DFT results

TiN(001) on TaN(001) (rock salt structure) was studied in r2SCAN+rVV10, where its contact angle (CA) equals 97.6 degrees and its interfacial distance equals 2.18 angstrom.